DFT-r2SCAN gives YNi3Ga2 (space group P6/mmm) a width of hyperbolic range of 0.00 eV and a mean interband ε2 from 800 to 2500 nm of 31.